DFT results

* PbCd2SnSe4 (lead cadmium tin selenide) [Pmmm]: r2SCAN unit cell volume 205.1 Å³, number of formula units Z 1
* WMoS3Se [P3m1]: LDA unit cell volume 105.4 Å³, number of atoms in the cell 6